We ran r2SCAN+U with independent particles and HSE06's gap, where absorption reaches 1 per μm on CoGeTeO6 (space group P42nm) (gap: HSE06, wavelength: 589, thickness: 500) (remark: 1.07 eV above the gap) and found that its photon energy at which absorption reaches 1 per μm is 2.81 eV.

We ran r2SCAN with independent particles and HSE06's gap, where absorption reaches 1 per μm on ZnMg2Te3 (space group Cmc21) and found that its photon energy at which absorption reaches 1 per μm is 2.98 eV.